Q: What does DFT-r2SCAN give for the (110) face of ordered Mg0.75Zn0.25Se (P-43m)?
A: The surface energy σ is 0.51 J/m^2.

Q: What does DFT-r2SCAN give for the (101) face of CeV4O12 (I4_1/acd)?
A: The surface energy σ is 0.56 J/m^2.

Q: What does DFT-r2SCAN give for the (110) face of Ta4Ni2C (Fd-3m) (spin-restricted)?
A: The surface energy σ is 3.17 J/m^2.

Task: estimate the DFT-r2SCAN result for the (112) face of BaZn2N2 (I4_1/amd).
Answer: surface energy σ 0.87 J/m^2